Computed values

Within r2SCAN, MgBeSi₂As₄ (I4̄, #82) is found to have an electron Frohlich coupling of 0.169, an electron polaron binding of 8.3 meV, an electron polaron mass of 0.40 m_e, a hole Frohlich coupling of 0.212 and a hole polaron binding of 10 meV.